DFT results

According to r²SCAN+rVV10, MoWTl2O8 (space group P3, No. 143) has a total magnetic moment per formula unit of 0.00 μB.
According to HSE06, ZnCoMn2 (space group P4mm, No. 99) has a total magnetic moment per formula unit of 8.41 μB.
At the r²SCAN+rVV10 level, indium tellurate (space group P321, No. 150) shows a total magnetic moment per formula unit of 0.00 μB.
At the r²SCAN+rVV10 level, BaB2S4 (space group Cc, No. 9) shows a total magnetic moment per formula unit of 0.00 μB.
At the PBEsol level, Cs2TlVF6 (space group Fm-3m) shows a total magnetic moment per formula unit of 2.0 μB.
According to r2SCAN, V4GaTe4Se4 (space group F-43m, No. 216) has a total magnetic moment per formula unit of 5.00 μB.
At the r2SCAN level, SnRhTh (space group P-62m, No. 189) shows a total magnetic moment per formula unit of 0.00 μB.
According to r2SCAN, Pt3Ni2Co2Mn (space group Cm, No. 8) (remark: another spin order may be lower) has a total magnetic moment per formula unit of 10.53 μB.
At the r²SCAN+rVV10 level, Sn2CuNi8Co (space group P3m1, No. 156) (remark: another spin order may be lower) shows a total magnetic moment per formula unit of 4.05 μB.
At the r²SCAN+rVV10 level, CrSeCl (space group P3m1, No. 156) shows a total magnetic moment per formula unit of 3.0 μB.
According to r²SCAN+U, PdNiCsF6 (space group C2, No. 5) has a total magnetic moment per formula unit of 3.00 μB.
According to r²SCAN+rVV10, CaBe13 (space group Fm-3c) has a total magnetic moment per formula unit of 0.00 μB.
According to r2SCAN, CoCs2S3 (space group C2/m, No. 12) has a total magnetic moment per formula unit of 0.00 μB.
At the PBEsol level, HgCsSiTe3 (space group C2/m, No. 12) shows a total magnetic moment per formula unit of 0.00 μB.
According to r2SCAN, Mn5W (space group F-43m, No. 216) has a total magnetic moment per formula unit of 0.00 μB.
At the r2SCAN level, LiLaPd6B (space group P4/nmm) shows a total magnetic moment per formula unit of 0.00 μB.
At the r²SCAN+rVV10 level, Mg10Bi2Te7 (space group P21, No. 4) shows a total magnetic moment per formula unit of 0.00 μB.
According to LDA, Al2CoTi (space group P4/mmm, No. 123) has a total magnetic moment per formula unit of 0.00 μB.
According to PBEsol, Ni7Co5B4 (space group P1, No. 1) (remark: another spin order may be lower) has a total magnetic moment per formula unit of 6.24 μB.
At the r2SCAN level, Pt3VS4O16 (space group P-1, No. 2) (remark: the magnetic order is undecided) shows a total magnetic moment per formula unit of 3.00 μB.
At the r2SCAN level, Na22Ge8Se7 (space group P-3, No. 147) shows a total magnetic moment per formula unit of 0.00 μB.
According to r2SCAN, RbTiF3 (space group Pm-3m) has a total magnetic moment per formula unit of 0.00 μB.
According to r2SCAN, WTa (space group Cmmm, No. 65) has a total magnetic moment per formula unit of 0.00 μB.
At the r²SCAN+U+rVV10 level, NiBi3O6 (space group P-1, No. 2) (remark: the magnetic order is undecided) shows a total magnetic moment per formula unit of 0.67 μB.